Crystal; Space group; Functional; Remark; Result; observed
C₂I₉Y₅; P2₁/c; r2SCAN+rVV10; -; "energy above the convex hull 0.0 meV/atom; atomisation energy per atom 4.57 eV/atom; density 4.96 g cm⁻³; E_form (SOC) -1.417 eV/atom"; -
MgMo₂O₄; Fd-3m; r2SCAN+U; -; "energy above the convex hull 0.0 meV/atom; density 5.49 g cm⁻³"; -
BiBr₆Cs₂In; P2₁/c; r2SCAN+rVV10; -; "energy above the convex hull 66 meV/atom; atomisation energy per atom 2.91 eV/atom; density 4.52 g cm⁻³; E_form (SOC) -1.307 eV/atom"; -
F₈In₂Mn; C2/m; r2SCAN+U; -; "energy above the convex hull 21 meV/atom; density 4.90 g cm⁻³"; -
F₁₀NaV₃; C2/c; r2SCAN+U; -; "energy above the convex hull 8 meV/atom; density 3.20 g cm⁻³"; -
CsNpO₆Pu; C2/m; r2SCAN+U; -; "energy above the convex hull 51 meV/atom; density 6.87 g cm⁻³"; -
Na5Fe3F14; P21/c; r2SCAN+U; -; "energy above the convex hull 9 meV/atom; density 3.27 g cm⁻³"; Na5Fe3F14 (high-temperature phase): density = 3260 kg/m³, or 3.26 g/cm³
BiCuO₆Te; P2/c; r2SCAN+U; -; "energy above the convex hull 169 meV/atom; density 6.61 g cm⁻³; E_form (SOC) -0.892 eV/atom"; -
Se₆SnSr₅; C2/m; r2SCAN+rVV10; -; "energy above the convex hull 24 meV/atom; atomisation energy per atom 4.50 eV/atom; density 4.76 g cm⁻³; E_form (SOC) -2.042 eV/atom"; -
CoMn₃O₈; P6₃mc; r2SCAN+U; -; "energy above the convex hull 92 meV/atom; density 4.94 g cm⁻³"; -
Br₄NaPm; P2/m; r2SCAN+rVV10; 4f levels left out; "energy above the convex hull 60 meV/atom; density 4.13 g cm⁻³"; -
AcFe₂O₈Rh; P2/m; r2SCAN+U; -; "energy above the convex hull 185 meV/atom; density 5.92 g cm⁻³; E_form (SOC) -1.621 eV/atom"; -
F₆MgMnNa₂; P2₁/c; r2SCAN+U; -; "energy above the convex hull 4 meV/atom; density 3.35 g cm⁻³"; -
I₈Pa₂S; C2/m; r2SCAN+rVV10; -; "energy above the convex hull 72 meV/atom; atomisation energy per atom 3.64 eV/atom; density 4.77 g cm⁻³; E_form (SOC) -1.068 eV/atom"; -
Mg₃O₄V; P2/c; r2SCAN+U; -; "energy above the convex hull 4 meV/atom; density 4.11 g cm⁻³"; -
HfLaO₆Ta; P-31c; DFT-r2SCAN; -; "energy above the convex hull 49 meV/atom; atomisation energy per atom 7.49 eV/atom; density 7.65 g cm⁻³; E_form (SOC) -3.564 eV/atom"; -
Sr2CmSbO6; P21/c; DFT-r2SCAN; -; "energy above the convex hull 0.0 meV/atom; atomisation energy per atom 5.52 eV/atom; density 7.26 g cm⁻³; net magnetic moment 0.00 μB per formula unit; E_form (SOC) -2.811 eV/atom"; -
Sr2ZnAsP; P21/m; r2SCAN+rVV10; -; "energy above the convex hull 64 meV/atom; atomisation energy per atom 3.51 eV/atom; density 4.20 g cm⁻³"; -
alpha-Cl₃Tc; -; r2SCAN+rVV10; -; "energy above the convex hull 0.0 meV/atom; atomisation energy per atom 3.63 eV/atom; density 3.39 g cm⁻³"; -
Nd(HCO₂)₃; R3m; DFT-r2SCAN; 4f levels left out; "energy above the convex hull 122 meV/atom; density 3.51 g cm⁻³"; -
AgK₃S₈U₃; R-3m; r2SCAN+rVV10; -; "energy above the convex hull 51 meV/atom; atomisation energy per atom 4.80 eV/atom; density 4.91 g cm⁻³; E_form (SOC) -1.563 eV/atom"; -
Ga₂HfO₈Sr₃; P-3m1; DFT-r2SCAN; -; "energy above the convex hull 79 meV/atom; atomisation energy per atom 5.76 eV/atom; density 5.87 g cm⁻³; E_form (SOC) -2.894 eV/atom"; -
C₄H₂₆B₁₄N₄O₂₆; P-1; r2SCAN+rVV10; -; "energy above the convex hull 33 meV/atom; atomisation energy per atom 5.24 eV/atom; density 1.81 g cm⁻³"; -
Cl₆Cs₄Pb; R-3c; r2SCAN+rVV10; -; "energy above the convex hull 0.0 meV/atom; atomisation energy per atom 3.39 eV/atom; density 3.89 g cm⁻³; E_form (SOC) -2.086 eV/atom"; -